compound	case	functional	total magnetic moment in charge state +2 [μ_B]	total magnetic moment in charge state +1 [μ_B]	total magnetic moment in charge state 0 [μ_B]
GaN (gallium mononitride)	Ge_Ga–V_N complex	HSE	0	1	0